Computed values

- Au$_2$NbVS$_4$ (P$\bar{6}$m2), (10$\bar{1}$1) slab, S termination above Au, S and S: r2SCAN E$_{vac}$ − E$_F$ 5.65 eV
- TbCoSi$_3$ (I4mm): r2SCAN plasma frequency 4.03 eV, root-mean-square Fermi velocity 5.76 ×10⁵ m/s, ρ$_{0λ}$ product 18.7 ×10⁻¹⁶ Ω m², minimum unscreened plasma frequency 3.52 eV, largest intraband plasma frequency 4.26 eV, ρλ product along the best axis 18.2 ×10⁻¹⁶ Ω m²
- LaRuGa6 (P4/mmm): r2SCAN n(La 5d) per atom summed over filled states 2.1, occupied La 5d band center relative to the Fermi level -2.51 eV, n(La 4f) per atom summed over filled states 0.2, occupied La 4f band center relative to the Fermi level -1.30 eV, n(Ru 4d) per atom summed over filled states 7.6, occupied Ru 4d band center relative to the Fermi level -2.00 eV
- Ba$_2$GeAs$_2$ (P2$_1$/c), point defect H$_{\mathrm{i}}$: HSE06 (+/0) defect level above the top of the valence band 0.46 eV, (+/0) defect level below the bottom of the conduction band 0.45 eV, (0/-) defect level above the top of the valence band 0.58 eV, (0/-) defect level below the bottom of the conduction band 0.33 eV
- BiCdS$_2$Cl (Pnma): r2SCAN ratio of bulk modulus to shear modulus 2.14, longitudinal wave velocity 3.42 km s⁻¹, v$_t$ 1.84 km s⁻¹, average speed of sound 2.05 km s⁻¹, characteristic Debye temperature Θ 211 K, lower limit of lattice thermal conductivity 0.47 W/(m K)
- C$_{16}$H$_{13}$F$_6$N$_5$O (P1): r²SCAN+rVV10 E$_{form}$ -0.39 eV/atom
- CsIOF4 (Pnma): HSE06 computed E$_{gap}$ 6.64 eV
- SrAu$_2$Zn$_2$In (P$\bar{3}$m1): r2SCAN average Sr Bader charge 1.45 e, average Au Bader charge -1.14 e, average Zn Bader charge 0.16 e, average In Bader charge 0.52 e
- CsCaPmBr$_6$ (P$\bar{3}$1c): r²SCAN+rVV10 E$_{form}$ -2.17 eV/atom
- CrRu$_3$Pt$_2$ (Pm): PBEsol volume per atom 13.5 A^3/atom
- ScAg5Zn6 (Immm): r2SCAN density of electronic states at ε$_F$ 0.33 per eV per atom
- Nb$_4$VN$_5$ (P6$_3$/mmc), double counting: fixed, bands: pbesol, kelvin: 600: PBEsol+DMFT at 600 K with a fixed double counting, paramagnetic energy gap from paramagnetic DMFT 0.0 eV, mass renormalisation factor within DMFT 2.46, DMFT electronic specific heat coefficient per formula unit 34.4 mJ/(mol K²), maximum single-axis long-lived local moment of the paramagnetic phase from DMFT 1.46 μB, largest instantaneous local magnetic moment along one axis from DMFT 2.14 μB